First-principles data

formula & space group & case & functional & result \\
\hline
MgCdTe$_{2}$ & R3m & (11-20) slab, top layer MgCdTe$_{2}$, then MgCdTe$_{2}$ & r²SCAN+rVV10 & outer atoms move out from slab middle (Te) 0.22 Å; outer atoms move out from slab middle (Cd) -0.57 Å; outer atoms move out from slab middle (Mg) -0.56 Å \\
LaSeCl & Pnma & (100) surface, ending in Se over Cl & r²SCAN+rVV10 & outer atoms move out from slab middle (Se) -0.65 Å \\
InTeSe3 & P21/m & (001) surface, ending in Se over Te & r²SCAN+rVV10 & outer atoms move out from slab middle (Se) -0.04 Å \\
CuTe$_{2}$I & P2$_{1}$/c & (10-2) slab, top layer CuI, then Te & r²SCAN+rVV10 & outer atoms move out from slab middle (Cu) -0.60 Å; outer atoms move out from slab middle (I) 0.22 Å \\
CuNbO3 & C2/m & (110) surface, ending in O over O and Cu & DFT-r2SCAN & outer atoms move out from slab middle (O) 0.07 Å \\
fluorite-type CuAl2 & Fm-3m & (100) surface, ending in half a plane of Cu over 2 Al & DFT-r2SCAN & outer atoms move out from slab middle (Cu) -0.21 Å \\
Co$_{3}$GaGe$_{2}$ & P6/mmm & (10-11) slab, top layer half a layer of CoGa, then Ge & DFT-r2SCAN & outer atoms move out from slab middle (Co) -0.09 Å; outer atoms move out from slab middle (Ga) 0.02 Å \\
CuHg$_{2}$GaSe$_{4}$ & I-42m & (110) slab, top layer half a layer of Hg$_{2}$Se$_{2}$, then CuGaSe$_{2}$ & r²SCAN+rVV10 & outer atoms move out from slab middle (Hg) -0.75 Å; outer atoms move out from slab middle (Se) 0.11 Å \\